DFT results

* LiFePO4 (I-4): PBE unit cell volume (14 atoms) 173.4 Å³, volume per atom 12.39 Å³
* K4Mn7As6 (P-4m2): r2SCAN unit cell volume 399.3 Å³, number of formula units Z 1
* Sr2TiSnO6 (Fm-3m): PBEsol cell volume V (Z = 4) 503.4 Å³, volume per atom 12.59 Å³
* Sn2Si5 (Imma): GFN1-xTB (tight binding) (remark: doubtful: it relaxed to a cell whose proportions differ from the given one's by over 8%) conventional cell volume (28 atoms) 685.2 Å³
* TlHgBr3 (P4/mmm): r²SCAN+rVV10 unit cell volume 152.6 Å³, number of formula units Z 1
* MnCo3B2 (Fmm2): r2SCAN unit-cell volume 213.0 Å³, number of atoms in the cell 24
* BaTeI (Immm): r2SCAN cell volume (Z = 4) 537.8 Å³
* ZnGeF6 (Pnn2): HSE06 cell volume 215.7 Å³, number of formula units Z 2, volume per atom 13.48 Å³
* V2MoO6 (P-31m): HSE03 unit-cell volume 90.86 Å³, number of atoms in the cell 9
* Cu2ZnSnS4 (Pmn21): PBE+D3 volume of the conventional unit cell (16 atoms) 317.0 Å³
* In4PAsSb2 (Pmm2): PET-OMat-S (machine-learned potential) unit cell volume 256.9 Å³, number of formula units Z 1, volume per atom 32.11 Å³
* ZnAl2O4 spinel (Fd-3m): PBEsol cell volume V 531.0 Å³, number of atoms in the cell 56
* GeAs2Te4 (R-3m): r²SCAN+rVV10 unit-cell volume (hexagonal axes) 583.8 Å³, number of atoms in the cell 21, volume per atom 27.80 Å³
* Ba2PbSnF8 (P4mm): LDA cell volume V (Z = 1) 193.6 Å³, volume per atom 16.13 Å³
* LiAg2SbS4 (I-4): r2SCAN cell volume V (16 atoms) 372.7 Å³
* Al2SiO2N2 (P21/m): r2SCAN conventional cell volume (Z = 2) 156.9 Å³
* c-BP: r²SCAN+SOC unit cell volume 93.09 Å³, number of formula units Z 4, volume per atom 11.64 Å³
* Cu4S3 (P21212): r2SCAN unit cell volume 450.0 Å³, number of atoms in the cell 28
* ZrNb9 (P4/mmm): SevenNet-l3i5 (machine-learned potential) unit cell volume 188.1 Å³, number of formula units Z 1
* Au4In3Sn3 (P3m1): r2SCAN cell volume (Z = 1) 236.9 Å³, volume per atom 23.69 Å³
* La2IrAu (Fm-3m): r²SCAN+rVV10 cell volume 389.6 Å³, number of formula units Z 4
* CsBi2F7 (Fm-3m): r²SCAN+rVV10 unit cell volume 740.4 Å³, number of atoms in the cell 40, volume per atom 18.51 Å³
* PdIn (R-3m): HSE06 volume of the unit cell (hexagonal axes, Z = 3) 109.6 Å³
* YAl2GaO6 (R3): PBEsol conventional cell volume (hexagonal axes) 300.2 Å³, number of atoms in the cell 30
* HfZrAs2S2 (Imm2): HSE06 conventional cell volume 227.0 Å³, number of atoms in the cell 12
* Zn3In2Te6 (R3): r2SCAN unit-cell volume (hexagonal axes, 33 atoms) 1065 Å³, volume per atom 32.26 Å³
* BaCaTe4 (P4/nbm): r2SCAN cell volume V 424.9 Å³, number of formula units Z 2, volume per atom 35.41 Å³
* BaCa3Te4 (Pm-3m): MACE-MPA-0 (machine-learned potential) unit cell volume 290.5 Å³, number of atoms in the cell 8
* ZrTi2MoGe2 (P4mm): optPBE-vdW conventional cell volume (6 atoms) 101.6 Å³
* Ba2UCoO6 (Fm-3m): PBEsol volume of the conventional unit cell 565.4 Å³, number of formula units Z 4
* Ca3Hf2Ge (Pc): r2SCAN conventional cell volume (72 atoms) 2226 Å³, volume per atom 30.91 Å³
* La3TiBi2O9 (Cmmm): r2SCAN volume of the conventional unit cell (Z = 2) 455.8 Å³